Within r²SCAN+SOC, cadmium oxide (CdO) (R3m) (remark: The undoped crystal's own electrons and holes change the coefficient by 10 μV/K or more up to 10¹⁹ per cm³ at 300 K, up to 10²⁰ at 600 K and up to 10²⁰ at 900 K, and the second set's often at heavier doping and lower temperature too. Those values, of which some even have their sign reversed, hang on the gap, and on giving electrons and holes the same relaxation time. r2SCAN usually makes a gap too narrow. HSE06 gives these bands a gap of 1.05 eV) is found to have a ratio of a-axis electrical conductivity to relaxation time at room temperature without doping of 0.22 ×10¹⁸ per Ω m s, a ratio of a-axis electrical conductivity to relaxation time at 600 K without doping of 1.2 ×10¹⁸ per Ω m s, a ratio of a-axis electrical conductivity to relaxation time at 900 K without doping of 2.8 ×10¹⁸ per Ω m s, a c-axis electrical conductivity per relaxation time σ/τ of the undoped material at 600 K of 1.0 ×10¹⁸ per Ω m s and a c-axis electrical conductivity per relaxation time σ/τ of the undoped material at 900 K of 2.4 ×10¹⁸ per Ω m s.
AgAlO2 (Pna21) was studied in r²SCAN+SOC (remark: The undoped crystal's own electrons and holes change the coefficient by 10 μV/K or more up to 10¹⁸ per cm³ at 900 K, and the second set's often at heavier doping and lower temperature too. Those values hang on the gap, and on giving electrons and holes the same relaxation time. r2SCAN usually makes a gap too narrow. HSE06 gives these bands a gap of 2.35 eV), where its ratio of a-axis electrical conductivity to relaxation time at 900 K without doping equals 0.0065 ×10¹⁸ per Ω m s, its σb/τ (undoped, 900 K) equals 0.0089 ×10¹⁸ per Ω m s and its c-axis electrical conductivity per relaxation time σ/τ of the undoped material at 900 K equals 0.0081 ×10¹⁸ per Ω m s.
Within r²SCAN+SOC, Sr2AuN (Cmcm) (remark: The undoped crystal's own electrons and holes change the coefficient by 10 μV/K or more up to 10²⁰ per cm³ at 300 K, up to 10²⁰ at 600 K and up to 10²¹ at 900 K, and the second set's often at heavier doping and lower temperature too. Those values, of which some even have their sign reversed, hang on the gap, and on giving electrons and holes the same relaxation time. r2SCAN can close a real gap) is found to have a ratio of a-axis electrical conductivity to relaxation time at room temperature without doping of 8.6 ×10¹⁸ per Ω m s, a ratio of a-axis electrical conductivity to relaxation time at 600 K without doping of 25 ×10¹⁸ per Ω m s, a ratio of a-axis electrical conductivity to relaxation time at 900 K without doping of 40 ×10¹⁸ per Ω m s, a σb/τ (undoped, 300 K) of 0.91 ×10¹⁸ per Ω m s, a σb/τ (undoped, 600 K) of 1.8 ×10¹⁸ per Ω m s and a σb/τ (undoped, 900 K) of 2.4 ×10¹⁸ per Ω m s.
Cu2ScGaO4 (P-3m1) was studied in r²SCAN+SOC (remark: The undoped crystal's own electrons and holes change the coefficient by 10 μV/K or more up to 10¹⁸ per cm³ at 900 K, and the second set's often at heavier doping and lower temperature too. Those values hang on the gap, and on giving electrons and holes the same relaxation time. r2SCAN usually makes a gap too narrow. HSE06 gives these bands a gap of 2.50 eV), where its σ/τ at zero doping and T = 900 K equals 0.0038 ×10¹⁸ per Ω m s.
Within HSE06+SOC, Sc4OsCl4 (C2/c) is found to have an electrical conductivity per relaxation time σ/τ of the undoped material in its most conductive direction at 600 K of 8.8e-05 ×10¹⁸ per Ω m s, an electrical conductivity per relaxation time σ/τ of the undoped material in its most conductive direction at 900 K of 0.0091 ×10¹⁸ per Ω m s, a relaxation-time-normalized conductivity at 900 K (undoped, second-highest principal value) of 0.0012 ×10¹⁸ per Ω m s, a relaxation-time-normalized conductivity at 600 K (undoped, third-highest principal value) of 1.3e-05 ×10¹⁸ per Ω m s and a relaxation-time-normalized conductivity at 900 K (undoped, third-highest principal value) of 0.0011 ×10¹⁸ per Ω m s.
Within r²SCAN+SOC, CdGaON (Pca21) (remark: The undoped crystal's own electrons and holes change the coefficient by 10 μV/K or more up to 10¹⁸ per cm³ at 900 K, and the second set's often at heavier doping and lower temperature too. Those values hang on the gap, and on giving electrons and holes the same relaxation time. r2SCAN usually makes a gap too narrow. HSE06 gives these bands a gap of 1.64 eV) is found to have a ratio of a-axis electrical conductivity to relaxation time at 600 K without doping of 0.0016 ×10¹⁸ per Ω m s, a ratio of a-axis electrical conductivity to relaxation time at 900 K without doping of 0.047 ×10¹⁸ per Ω m s, a σb/τ (undoped, 600 K) of 0.0013 ×10¹⁸ per Ω m s, a σb/τ (undoped, 900 K) of 0.039 ×10¹⁸ per Ω m s, a c-axis electrical conductivity per relaxation time σ/τ of the undoped material at 600 K of 0.0015 ×10¹⁸ per Ω m s and a c-axis electrical conductivity per relaxation time σ/τ of the undoped material at 900 K of 0.042 ×10¹⁸ per Ω m s.
Within r²SCAN+SOC, ThRh2B2C (I4/mmm) (remark: The undoped crystal's own electrons and holes change the coefficient by 10 μV/K or more up to 10²¹ per cm³ at 300 K, up to 10²¹ at 600 K and up to 10²¹ at 900 K, and the second set's often at heavier doping and lower temperature too. Those values, of which some even have their sign reversed, hang on the overlap, and on giving electrons and holes the same relaxation time. r2SCAN can close a real gap) is found to have a σ/τ at zero doping and T = 300 K of 380 ×10¹⁸ per Ω m s, a σ/τ at zero doping and T = 600 K of 380 ×10¹⁸ per Ω m s and a σ/τ at zero doping and T = 900 K of 390 ×10¹⁸ per Ω m s.
CoAs2 (Pnnm) was studied in HSE06+SOC, where its c-axis electrical conductivity per relaxation time σ/τ of the undoped material at room temperature equals 720 ×10¹⁸ per Ω m s, its c-axis electrical conductivity per relaxation time σ/τ of the undoped material at 600 K equals 730 ×10¹⁸ per Ω m s and its c-axis electrical conductivity per relaxation time σ/τ of the undoped material at 900 K equals 730 ×10¹⁸ per Ω m s.